- Ag2HfTeO6 (space group R3), N_O center: the study of a defect in HSE06 (with r2SCAN's lattice and size correction) HSE06 donor charge transition level below the conduction band minimum 1.95 eV, defect acceptor ionization energy E_A − E_V calculated with HSE06 1.42 eV, min(E_T − E_V, E_C − E_T) for the deepest defect level in HSE06 1.05 eV
- arsenolite (arsenic(III) oxide), Sn_As center: the study of a defect in HSE06 (with r2SCAN+rVV10's lattice and size correction) HSE06 donor charge transition level below the conduction band minimum 4.44 eV, defect acceptor ionization energy E_A − E_V calculated with HSE06 2.31 eV, min(E_T − E_V, E_C − E_T) for the deepest defect level in HSE06 2.31 eV